Fe1 Mn1 O6 Ti2 [P1] by DFT-r2SCAN → volume of the unit cell (10 atoms) 105.8 Å³, volume per atom 10.58 Å³
As2S3 [Pmn21] by rVV10 → volume of the unit cell (Z = 2) 265.2 Å³
Li2 Mg1 P2 Sr1 [P3m1] by DFT-r2SCAN → volume of the unit cell 116.6 Å³, number of formula units Z 1, volume per atom 19.44 Å³
ZnTiN2 [P3m1] by DFT-r2SCAN → volume of the unit cell 42.32 Å³, number of formula units Z 1
NbAu2Zn3 [P4/mmm] by MACE-MPA-0 (machine-learned potential) → volume of the unit cell 96.35 Å³, number of atoms in the cell 6
Ag4BrF2 [P4/mmm] by r2SCAN+rVV10 → volume of the unit cell 123.1 Å³, number of atoms in the cell 7, volume per atom 17.59 Å³
Ca1 Cu2 Sb2 Yb1 [P-3m1] by DFT-r2SCAN → volume of the unit cell (Z = 1) 137.2 Å³, volume per atom 22.87 Å³
Mo1 Se1 Te1 [P3m1] by rev-vdW-DF2 → volume of the unit cell (Z = 1) 68.42 Å³
perovskite YScO3 by DFT-r2SCAN → volume of the unit cell (Z = 4) 245.0 Å³
B3 Be4 Cs1 O9 [Pnma] by DFT-r2SCAN → volume of the unit cell 724.2 Å³, number of atoms in the cell 68
cubic YOF [F-43m] by DFT-r2SCAN → volume of the unit cell (12 atoms) 155.9 Å³, volume per atom 12.99 Å³
As1 Cs1 F4 [C2] by DFT-PBEsol → volume of the unit cell 253.5 Å³, number of formula units Z 2